Calculated properties

crystal & symmetry & system & functional & remark & result & experiment \\
\hline
hexagonal Ag₃ScZn₂ & No. 194 & - & DFT-r2SCAN & - & small-sphere absorption in water over the 400–700 nm range 25 μm²/μm³; small-sphere absorption in water over the 700–1350 nm range 3.8 μm²/μm³ & - \\
monoclinic Ge₃RhSc₂ & No. 8 & - & DFT-r2SCAN & - & number of electrons in occupied 3d states per Sc atom 1.9; band center ε_3d − EF of occupied Sc states -2.02 eV; number of electrons in occupied 4d states per Rh atom 8.4; band center ε_4d − EF of occupied Rh states -3.06 eV; number of electrons in occupied 4s states per Ge atom 1.4; band center ε_4s − EF of occupied Ge states -9.07 eV & - \\
trigonal ytterbium oxyselenide & No. 164 & - & DFT-r2SCAN & - & calculated band gap 0.0 eV & - \\
trigonal CaSe₁₂Th₄Y₂ & No. 162 & - & r2SCAN+rVV10 & - & bulk elastic modulus 31 GPa & - \\
orthorhombic MoS₈TiW₂ & No. 25 & neutral V_S defect (next to 1 Mo and 2 W), supercell size: 24 atoms & r2SCAN+D3(BJ) & - & electronic density of states near the Fermi level (within about 0.4 eV) 0.302 states/eV per atom & - \\
Fe3Co5 & C2 & - & DFT-r2SCAN & - & average QTAIM charge of Fe 0.22 e; average QTAIM charge of Co -0.13 e & - \\
MgMn3O7 & R-3 & at 600 K & r2SCAN+U & - & lattice thermal conductivity 15 W/mK; κL (isotopically pure) 15 W/mK; lattice thermal conductivity at a crystallite size of 100 nm 9.5 W/mK; phonon thermal diffusivity 4.4 mm²/s; isochoric heat capacity per unit volume 3.45 MJ/(m³ K); heat-capacity-weighted mean anharmonic linewidth relative to frequency (%) 1.5 & - \\
orthorhombic potassium formate & No. 63 & - & DFT-HSE06 & - & calculated direct gap Eg^dir 6.13 eV; calculated fundamental gap including spin–orbit effects 6.13 eV & - \\
tetragonal MoPtRh₆ & No. 123 & - & DFT-r2SCAN & - & electronic density of states N(EF) with SO coupling 0.99 per eV per atom & - \\
L21 Pd₂SnYb & - & - & DFT-r2SCAN & - & C11 145 GPa; C12 93.5 GPa; C44 35.9 GPa & - \\
tetragonal B₂GeMg₂Ni₅ & No. 127 & - & DFT-r2SCAN & - & color coordinate L* 77; CIELAB a* 0.00; yellowness (b*) 4; CIELAB chroma 4 & - \\
cubic MgPt₇ & No. 225 & - & PET-OMat-S (machine-learned potential) & without LO-TO splitting & highest-frequency Γ mode without LO–TO splitting 269 cm^-1 & - \\
(001)-oriented orthorhombic MgO₄PtZn surface & No. 74 & top layer Pt₂O₄, then Zn and, on the other side, top layer Zn, then 2 O & DFT-r2SCAN & - & surface energy γ̄ (mean of top and bottom surfaces) 1.52 J m⁻²; occupied surface-state level above the bulk VBM 0.27 eV; lowest empty surface level below the bottom of the conduction band 0.39 eV; tensile surface stress averaged over both faces and all in-plane directions 1.5 N/m & - \\
cubic Ba₂InO₆Ru & No. 225 & - & r2SCAN and HSE06 & - & frequency of the most intense IR-active phonon 558 cm^-1; integrated molar absorption coefficient of the strongest IR band 6510 km/mol; combined IR intensity of all vibrational modes 11970 km/mol; maximum polar-mode LO frequency ωLO 721 cm^-1 & - \\
Si0.40625Ge0.59375/Si0.71875Ge0.28125 on Si0.5Ge0.5(110) & - & - & HSE06 + SOC & - & barrier height for electrons going from Si₀.₄₀₆₂₅Ge₀.₅₉₃₇₅ to Si₀.₇₁₈₇₅Ge₀.₂₈₁₂₅ -0.171 eV; barrier height for holes going from Si₀.₄₀₆₂₅Ge₀.₅₉₃₇₅ to Si₀.₇₁₈₇₅Ge₀.₂₈₁₂₅ 0.238 eV; calculated Eg(Si₀.₄₀₆₂₅Ge₀.₅₉₃₇₅) 0.925 eV; calculated Eg(Si₀.₇₁₈₇₅Ge₀.₂₈₁₂₅) 0.993 eV & - \\
cubic AlLi₂Pt & No. 216 & - & DFT-r2SCAN & doubtful & electronic density of states near the Fermi level (within about 0.4 eV) 0.334 states/eV per atom & - \\
2H-MoSe2 & P63/mmc & - & r2SCAN+D3 & - & static k value 13 & static permittivity = 17.8 (2H, in the basal plane, infrared reflectivity) \\
monoclinic CdCu₂P₈ & No. 14 & temperature: 300 & Boltzmann equation in r2SCAN+rVV10 & - & Tr(κL)/3 at 300 K from DFT (r2SCAN) and the Boltzmann transport equation 0.89 W/mK; ⟨Γ/ω⟩ (phonon BTE, r2SCAN, 300 K) 4.74 %; off-diagonal share of the lattice thermal conductivity at 300 K from r2SCAN Boltzmann transport 25.66 % & - \\
amorphous SiO₂-CaO (molar ratio 55.4:44.6) & - & - & r2SCAN+rVV10 & a learned potential made the glass & high-frequency dielectric constant ε∞ 2.64; static relative permittivity 8.23 & - \\
monoclinic double perovskite InNbO₆Sr₂ & - & Sn_In defect & r2SCAN with HSE06 band edges & - & zero-phonon line for hole capture in charge state 0 4.47 eV; lattice reorganization energy λ (h⁺ capture, initial q = 0) 0.84 eV; mean energy of the phonons coupled to hole capture by a centre of charge 0 79 meV; lower-bound Huang-Rhys factor for capture of a hole by the defect with charge 0 10.7; classical energy barrier for hole capture by multiphonon emission at charge 0 3.90 eV; peak photon energy emitted if hole capture by the 0 charge state is radiative 3.62 eV & - \\
orthorhombic AuCaSrZn & No. 38 & - & DFT-r2SCAN & - & distance between the nearest gold and zinc atoms 2.67 angstrom; distance between the nearest calcium and gold atoms 3.15 angstrom; distance between the nearest strontium and zinc atoms 3.27 angstrom & - \\
tetragonal LiNa₂SbTe₄ & No. 82 & - & TASK & - & reciprocal of the direction-averaged inverse hole effective mass 0.713 m₀ & - \\
monoclinic SiSn₁₁ & No. 5 & - & r2SCAN+rVV10 & - & median optical excitation energy 1.833 eV & - \\
monoclinic Ga₆Pt₃Y & No. 11 & - & DFT-r2SCAN & - & Drude plasma frequency 4.07 eV; root mean square (RMS) electron velocity on the Fermi surface 5.84 ×10⁵ m/s; ρ·λ 18.6 ×10⁻¹⁶ Ω m²; ħω_p,min 2.48 eV; largest intraband plasma frequency 5.68 eV; product of resistivity and electron mean free path along the most favourable axis 9.73 ×10⁻¹⁶ Ω m² & - \\
orthorhombic silicon monotelluride & No. 36 & - & r2SCAN+rVV10 & - & E_hull 58 meV atom⁻¹; atomisation energy per atom 3.68 eV/atom; mass density 4.51 g/cm³; formation energy with SOC -0.017 eV/atom & - \\
orthorhombic CN₂Ti₃ & No. 71 & - & RPBE & - & ΔE_N (RPBE) 0.23 eV & - \\
tetragonal AlFe₂Si & No. 123 & - & DFT-HSE06 & - & lowest ω_opt(Γ) (< 0 if imaginary) 213.6 cm^-1 & - \\
rhombohedral Ca₃Ga₂O₆ & No. 167 & - & SevenNet-0+D3(BJ) (machine-learned potential) & - & ΔHf -2.4 eV/atom & - \\
monoclinic O₄SeTe & No. 9 & Hᵢ defect & r2SCAN with HSE06 band edges & - & zero-phonon line for hole capture in charge state -1 2.37 eV; lattice reorganization energy λ (h⁺ capture, initial q = -1) 1.14 eV; mean energy of the phonons coupled to hole capture by a centre of charge -1 53 meV; classical energy barrier for hole capture by multiphonon emission at charge -1 0.33 eV; peak photon energy emitted if hole capture by the -1 charge state is radiative 1.23 eV; emission bandwidth at 300 K for hole capture by a center of charge -1 0.66 eV & - \\
monoclinic AgIrO₈S₂ & No. 12 & V_Ir defect & r2SCAN with HSE06 band edges & further charges may be stable & ZPL of the conduction-band-to-defect transition (initial charge state -2) 1.76 eV; Franck-Condon shift dFC for capture of an electron by a center of charge -2 0.56 eV; average vibrational quantum for electron capture by a centre of charge -2 103 meV; S (Huang–Rhys, lower bound) for e⁻ capture at q = -2 5.5; classical barrier height Eb for radiationless electron capture at defect charge -2 0.63 eV; PL band maximum ħω_max for radiative capture of a CBM electron in charge state -2 1.19 eV & - \\
hexagonal AuCuGa₂O₄ & No. 187 & - & DFT-r2SCAN & signs depend on the cell's orientation & linear EO (Pockels) coefficient r22 -0.11 pm/V & - \\
Cs5SbSe4Br2 & Amm2 & - & r2SCAN+rVV10 & - & E_hull 75 meV atom⁻¹; atomisation energy per atom 3.04 eV/atom; mass density 3.92 g/cm³; formation energy with SOC -1.334 eV/atom & - \\